{"formula": "Li2YPO", "sg": "P4/mmm", "xc": "DFT (r2SCAN)", "mean electron mass [electron masses]": 0.09}
{"formula": "Mg5Ag4Sn", "sg": "P4/mmm, #123", "xc": "DFT (r2SCAN)", "mean Bader charge (Mg) [e]": 1.54, "mean Bader charge (Ag) [e]": -1.61, "mean Bader charge (Sn) [e]": -1.28}
{"formula": "Ta4Cr2Al3C3", "sg": "C2/c, #15", "xc": "DFT (r2SCAN)", "states at Fermi level with spin-orbit coupling [per eV per atom]": 0.32, "cohesive energy with spin-orbit coupling [eV/atom]": 6.30}
{"formula": "WMo6", "sg": "I4/mmm", "xc": "DFT (r2SCAN)", "interband ε2 (3 eV)": 25, "interband ε2 (5 eV)": 23}
{"formula": "LiLa2SbO6", "sg": "P21/c", "case": "holes", "xc": "r2SCAN + spin-orbit coupling", "Seebeck coefficient at 300 K (doping 1e+18 per cm³) [μV/K]": 757, "Seebeck coefficient at 300 K (doping 1e+19 per cm³) [μV/K]": 559, "Seebeck coefficient at 300 K (doping 1e+20 per cm³) [μV/K]": 363, "Seebeck coefficient at 300 K (doping 1e+21 per cm³) [μV/K]": 177}
{"formula": "Zr2ON2", "sg": "P1", "xc": "r2SCAN shifted to the HSE06 gap", "onset of direct absorption at 1 per μm [eV]": 3.38, "calculated onset above band gap [eV]": 0.55, "onset of direct absorption at 10 per μm [eV]": 3.90, "direct absorption at 589 nm [per μm]": 0.00, "efficiency of an ideal solar cell 0.5 μm thick by direct absorption [%]": 2.5}
{"formula": "Ba2OTe", "sg": "P4/nmm, #129", "case": "oxygen antisite on the tellurium site (OTe)", "xc": "r2SCAN+rVV10 with HSE06 band edges", "unpaired electrons (charge +1)": 1, "unpaired electrons (charge 0)": 0.00}
{"formula": "Co7Pd2", "sg": "P-62m", "xc": "DFT (PBEsol)", "lowest optical phonon at the zone centre (negative if imaginary) [cm⁻¹]": 60.20}
{"formula": "MgBe2Te3", "sg": "Cc, #9", "case": "fluorine incorporated on the tellurium sublattice (FTe), Wyckoff 4a (0.36, 0.4, 0.1), at the chemical potential limit that most favors the defect", "xc": "r2SCAN+rVV10 with HSE06 band edges", "formation energy with Fermi level in mid gap [eV]": 1.99}
{"formula": "tetragonal Si3Ge(112) [diamond structure (110)]/monoclinic SrBi2O4(100)", "xc": "r2SCAN+rVV10", "work of separation [J/m²]": 0.583, "shortest distance across [Å]": 1.62, "interface dipole [eV]": 2.14}
{"formula": "AlB2-type scandium diboride", "sg": "P6/mmm, #191", "case": "at a temperature of 300 K", "xc": "DFT (r2SCAN)", "median free path (heat carriers) [nm]": 210, "median speed (heat carriers) [km/s]": 6.5, "median lifetime (heat carriers) [ps]": 30}
{"formula": "Tl2S (thallium(I) sulfide)", "sg": "P63/mmc, #194", "xc": "r2SCAN+rVV10", "barrier to sliding [meV/Å²]": 2.86, "barrier to sliding, at the harder gap if there are two [meV/Å²]": 2.86}
{"formula": "orthorhombic FeP2(010)/monoclinic ZnSiO3(110) interface", "xc": "r2SCAN+rVV10 with HSE06 band edges", "valence offset (film less substrate) [eV]": 2.45, "conduction offset (film less substrate) [eV]": -1.49}
{"formula": "BaYInBr6", "sg": "P-31c, #163", "xc": "r2SCAN+rVV10", "nearest neighbours (Y–Br) [Å]": 2.80, "nearest neighbours (Ba–Br) [Å]": 3.21, "nearest neighbours (In–Br) [Å]": 3.26}
{"formula": "Cr2CoIr", "sg": "I4/mmm, #139", "xc": "DFT (r2SCAN)", "remark": "With all its spins parallel, the crystal lies 191 meV per spin above this order in r2SCAN, which is far less than in the model. So its spins don't follow the model, and none of these values can be relied on", "Curie Weiss temperature [K]": -2190}
{"formula": "In2Ga4P3Sb3", "sg": "P3m1, #156", "xc": "PET-OMAD-S (machine-learned potential)", "volume [Å³ per atom]": 26}